First-principles data

ZnSnF4 [P-1], holes by HSE06+SOC -> peak thermoelectric power factor per relaxation time at 300 K 10 ×10¹⁰ W/(m K² s), peak thermoelectric power factor per relaxation time at 600 K 20 ×10¹⁰ W/(m K² s), peak thermoelectric power factor per relaxation time at 900 K 28 ×10¹⁰ W/(m K² s)
Ca6Se5S [C2/m], p-type conduction by HSE06+SOC -> peak thermoelectric power factor per relaxation time at 300 K 5.6 ×10¹⁰ W/(m K² s), peak thermoelectric power factor per relaxation time at 600 K 15 ×10¹⁰ W/(m K² s), peak thermoelectric power factor per relaxation time at 900 K 29 ×10¹⁰ W/(m K² s)
Mg2OsH6 [Fm-3m], conduction electrons by r2SCAN+SOC -> peak thermoelectric power factor per relaxation time at 300 K 20 ×10¹⁰ W/(m K² s), peak thermoelectric power factor per relaxation time at 600 K 47 ×10¹⁰ W/(m K² s), peak thermoelectric power factor per relaxation time at 900 K 80 ×10¹⁰ W/(m K² s)
Ca2SnO4 [Cmce], p-type conduction by r2SCAN+SOC -> peak thermoelectric power factor per relaxation time at 300 K 25 ×10¹⁰ W/(m K² s), peak thermoelectric power factor per relaxation time at 600 K 34 ×10¹⁰ W/(m K² s), peak thermoelectric power factor per relaxation time at 900 K 36 ×10¹⁰ W/(m K² s)